With r2SCAN+rVV10, we obtain for the 237Np nuclear gamma resonance (NGR) spectrum of RbNp₂SbS₈ (space group Cm) a Np IS vs. NpAl₂ of 2 mm/s. Calculations on the 237Np Mössbauer spectrum of Sr2La3NpN6 (space group C2/m) with DFT (r2SCAN) yield a Np IS vs. NpAl₂ of -27 mm/s. Calculations on the 237Np Mössbauer spectrum of K2Cu2NpSe4 (space group C2/m) with r2SCAN+rVV10 yield a Np IS vs. NpAl₂ of 4 mm/s. With DFT (r2SCAN), we obtain for the 237Np nuclear gamma resonance (NGR) spectrum of CoIn₂NpO₈ (space group C2/m) a Np IS vs. NpAl₂ of -81 mm/s.